Calculated properties

ZnSnGePAs (P1) by PBEsol => volume 21 Å³ per atom
BaCu2SnSeS3 (P1) by r2SCAN+rVV10 => bulk modulus 42 GPa
U₂V₂O₉(SeO₄)₂ (P1̄) by r2SCAN+rVV10 => formation energy -2.1 eV per atom
Y2Ru2Ge2C (C2/m), 99Ru Mössbauer spectrum by r²SCAN => isomer shift against Ru metal (Ru) -0.18 mm/s, quadrupole coupling (Ru) 0.18 mm/s, field gradient Vzz (Ru) 2.31 ×10²¹ V/m², field gradient's asymmetry (Ru) 0.43
scheelite-type BaWO4 (I41/a), Cl on O's site by r2SCAN with HSE06 band edges => zero phonon line (hole capture at charge 0) 4.00 eV, relaxation energy (hole capture at charge 0) 1.16 eV, mean phonon energy (hole capture at charge 0) 62 meV, lower bound on the Huang Rhys factor (hole capture at charge 0) 18.8, classical barrier to nonradiative capture (hole capture at charge 0) 1.73 eV, emission peak if radiative (hole capture at charge 0) 2.84 eV
PdGeSi (Si content 75%) (Pnma), random substitutional alloy by r²SCAN => mean nearest neighbour distances (Pd–Ge) 2.57 Å, mean nearest neighbour distances (Pd–Si) 2.52 Å, mean nearest neighbour distances (Ge–Ge) 2.84 Å, mean nearest neighbour distances (Ge–Si) 2.83 Å, mean nearest neighbour distances (Si–Si) 2.80 Å
SrCaLaBiO₆(010) (Pc), O termination above O and LaO, from the bulk band edges by HSE06 => surface ionization energy 7.1 eV
TiW₃ (P4/mmm) by r²SCAN => interband ε2 (3 eV) 18, interband ε2 (5 eV) 18
CaRh2O4 (Fd-3m) by r²SCAN => vibrational free energy (50 K) 69 meV/atom, vibrational free energy (100 K) 68 meV/atom, vibrational free energy (200 K) 61 meV/atom, vibrational free energy (298 K) 46 meV/atom, vibrational free energy (600 K) -33 meV/atom, vibrational free energy (1000 K) -194 meV/atom
downeyite (SeO₂) by r2SCAN and r2SCAN+rVV10 => electronic permittivity 3.92, ionic permittivity 5.98, refractive index 1.98, birefringence 0.226, reflectance below the gap 0.108, electronic polarisability 5.12 Å³ per formula unit [expt.: refractive index = 1.76 (at 589 nm), size of the birefringence = 0.03 (at 589 nm)]
La2PdPt6B (R-3m) by r²SCAN => states at the Fermi level 0.70 per eV per atom
In6GaAlN8 (P3m1) by PBEsol+D3(BJ) => computed band gap 0.4 eV
TiNb₃Si₈ (Cm) by r2SCAN-L => density of states within about 0.4 eV of the Fermi level 0.423 states/eV per atom
TbMn₆Ge₆ (P6/mmm) by r²SCAN => resistivity times mean free path along worst axis 91.6 ×10⁻¹⁶ Ω m²
Ba4AuBi2 (R-3m) by r2SCAN+rVV10 => reflectance (450 nm) 50 %, reflectance (550 nm) 41 %, reflectance (633 nm) 34 %, reflectance (650 nm) 33 %
Zr6NS (R32) by r²SCAN => interband ε2 (3 eV) 14, interband ε2 (5 eV) 7.1
Sc9Ga3O2 (P-3m1) by r²SCAN => shear modulus 58.6 GPa, Young's modulus 146 GPa, Poisson ratio 0.24, density 4.31 g/cm³, hydrostatic bulk modulus 94.1 GPa, universal anisotropy index 0.18
TiAs₂O₇ (C2/c), Al replacing Ti (AlTi) by r2SCAN with HSE06 band edges (remark: further charges may be stable) => transition level above valence band (0/-1) 1.23 eV, transition level below conduction band (0/-1) 3.35 eV
La₁₅GdO₂₄(211̄) (C2), 3 O termination above 3 O and 6 O, from the bulk band edges by HSE06 => surface ionization energy 6.0 eV
Ca₃LaIr₈ (P3m1) by r²SCAN => mean Bader basin volume (Ca) 12.0 Å³, mean Bader basin volume (La) 18.7 Å³, mean Bader basin volume (Ir) 20.3 Å³
Zr3Pd4 (R-3), Li substituting for Pd (site 2 of 3), 1 in 16 by HSE06 => substitution energy 1.3 eV
tetragonal Ta₂Se(001) grown on hexagonal NbN(101̄0) by r2SCAN+rVV10 => work of separation 0.68 J/m², shortest distance across 2.95 Å, contact potential -1.84 eV
Ba₂SbH (R3̄m) by r2SCAN+rVV10 => mean electron effective mass 0.56 electron masses
Fe-for-Ga substitution at the Pt/β-Ga₂O₃ interface, Pt(110) on β-Ga₂O₃(100), areal density 1.89 × 10¹⁴ cm⁻² by r²SCAN (remark: a nearly equal site gives another shift; an idealized interface; this method failed its lab check on Si and Ge) => segregation energy (from the interior of β-Ga2O3) -0.33 eV, shift of the electron barrier (doped less clean) 0.02 eV
ZrNbMo (Imma), W replacing Mo (WMo), 25% W substitution by r²SCAN => lattice constant a 5.369 Å, lattice constant b 5.577 Å, lattice constant c 7.697 Å, mean distance from the doped site to its 6 nearest neighbours 2.725 Å, change in volume per atom 0.167 %
TiMnIrAl (I4̄m2) by r²SCAN => electrons per atom (filled shells, Al 3p) 2.7, band centre from the valence band top (filled shells, Al 3p) -3.69 eV
SeO3 (Cmcm), at 1 GPa by OFR2 => computed band gap 2.3 eV
TiICl₂ (P1̄) by r2SCAN+U+rVV10 => energy above hull 9 meV/atom, density 3.47 g/cm³, formation energy with spin-orbit coupling -1.563 eV/atom
wurtzite AlSb(101̄3) by r²SCAN => surface energy 0.7 J/m²
hexagonal BN, Tl replacing B (TlB) by r2SCAN+rVV10, against HSE06's band edges => defect's donor level, below the conduction-band bottom 4.50 eV, defect's acceptor level, above the valence-band top 3.14 eV, defect's deepest level, from the nearer band edge 2.38 eV
TaCoNi2 (P4/mmm) by r²SCAN => bulk modulus 252 GPa
HfTa2P (Cmcm) by r²SCAN => unscreened plasma energy of free electrons 3.93 eV, least unscreened plasma energy over polarisations 3.70 eV, lowest plasmon 20.59 eV, sunlight absorbed by an opaque piece 46 %, daylight through a 10 nm film 23 %, width of hyperbolic range 0.00 eV